Computed values

We ran r2SCAN on Y2Si [R-3m, no. 166] and found that its cell volume V (hexagonal axes) is 271.7 Å³, its number of atoms in the cell is 9 and its volume per atom is 30.19 Å³.

When Pd7MgAs2Te2 [I4/mmm, no. 139] is calculated with r2SCAN, the conventional cell volume is 457.0 Å³, the number of atoms in the cell is 24 and the volume per atom is 19.04 Å³.

We ran LDA on ordered Rb0.5K0.5S3 [C2/m, no. 12] and found that its unit cell volume (16 atoms) is 396.3 Å³.

When Sc6Se3Te2O [C2/m, no. 12] is calculated with SevenNet-l3i5 (machine-learned potential), the volume of the conventional unit cell is 487.0 Å³ and the number of formula units Z is 2.

We ran r2SCAN on LiNi4O5 [I4/m] and found that its unit cell volume is 174.2 Å³ and its number of formula units Z is 2.

When SiC [Cm] is calculated with r2SCAN, the volume of the conventional unit cell is 176.6 Å³ and the number of atoms in the cell is 16.

We ran PBE+D3(BJ) on B4N3Sb [Pmm2] and found that its unit cell volume is 108.2 Å³ and its number of formula units Z is 1.

When Sn3Mn2O8 [C2/m, no. 12] is calculated with HSE06, the unit-cell volume (26 atoms) is 336.9 Å³.